DFT results

Formula & Symmetry & System & Theory & Result \\
\hline
ScNi8In3 & P3m1 & - & r2SCAN & DOS(E$_F$) 0.80 per eV per atom \\
YIr6B5 & C2/m & - & r2SCAN & unscreened plasma frequency 3.87 eV; r.m.s. Fermi speed 5.68 ×10⁵ m/s; resistivity–mean free path product (ρλ) 19.6 ×10⁻¹⁶ Ω m²; ħω_p,min 2.55 eV; largest principal plasma frequency 5.58 eV; resistivity–mean free path product along the best axis 10.2 ×10⁻¹⁶ Ω m² \\
Au$_4$Ca$_3$In$_4$ & Immm & - & r2SCAN & elastic modulus c$_{44}$ 14.1 GPa; elastic modulus c$_{55}$ 15.5 GPa; elastic modulus c$_{66}$ 41.3 GPa \\
Heusler GaNi$_2$Ti & - & - & r2SCAN & ħω_ph at 50% of cumulative ρ(77 K) 9.8 meV \\
Ba$_8$In$_2$Pt & C2/m & - & r2SCAN & occupation n_5p per In atom 3.3; DOS-weighted average of E − E$_F$ over occupied In 5p states -0.83 eV \\
chalcopyrite-type zinc germanium phosphide & - & phosphorus self-interstitial & HSE06 & (+/0) thermodynamic transition level above the valence band edge 0.97 eV; (+/0) thermodynamic transition level below the conduction band edge 0.92 eV; (0/-) thermodynamic transition level above the valence band edge 1.02 eV; (0/-) thermodynamic transition level below the conduction band edge 0.87 eV \\
Ag$_5$GaPd$_6$ & Immm & - & r2SCAN & cell volume per atom 15.8 A^3/atom \\
NaLi3BaB6O12 & R-3 & (10-11) surface, ending in O over Li, B, O, O and 2 O, from the bulk band edges & HSE06 & surface electron affinity (EA) 0.67 eV \\